DFT results

At the DFT (r2SCAN) level, IrCu₄ (Immm, No. 71) (remark: doubtful: it includes the strain energy of another functional's geometry) shows a heat of formation of 0.10 eV/atom.
At the r²SCAN+U level, Ba2PbNpO6 (C2/m) shows a Np–O nearest-neighbor distance of 2.07 Å, a Pb–O nearest-neighbor distance of 2.47 Å and a Ba–O nearest-neighbor distance of 2.66 Å.
According to DFT (r2SCAN), Rh2Ge (Pnma) has a G-modulus of 75.2 GPa, a modulus of elasticity of 203 GPa, a lateral contraction ratio ν of 0.35, a calculated density of 11.1 g/cm³, a K of 218 GPa and an elastic anisotropy (universal index) of 0.39. Measurements on it find a density of 11.4 g/cm³ (experimental, not X-ray).
According to DFT (r2SCAN), PbPt(PO₄)₂ (C2/m, No. 12) has an average volume per atom of 12.9 Å³/atom.
At the DFT (r2SCAN) level, Ni₆CuAl (P4/mmm, No. 123) shows a magnetisation μ_0M of 0.39 T and a spin polarisation P(E_F) of -50 %.
According to hybrid DFT (HSE06), the (100) surface of Sr3BCNCl2 (Pnma) (ending in Cl over Cl, from the bulk band edges) has a surface ionization potential (IP) of 4.93 eV.
At the DFT (r2SCAN) level, Cu₂InGa₃ (P-4m2, No. 115) shows a V_zz at the Cu nucleus of -0.07 ×10²¹ V/m², an asymmetry parameter η of the Cu EFG tensor of 0.27, an absolute value of the nuclear quadrupole coupling constant of copper of 0.351 MHz, a highest ν_NQR(Cu) of 0.177 MHz, a V_zz at the In nucleus of -1.38 ×10²¹ V/m² and an asymmetry parameter η of the In EFG tensor of 0.00.
According to PBE0, Y on Ca's site in CaF2 (Fm-3m) (remark: the host may rearrange around Y_Ca(-1)) has a metastable acceptor ionization energy (0/-1) of 9.12 eV.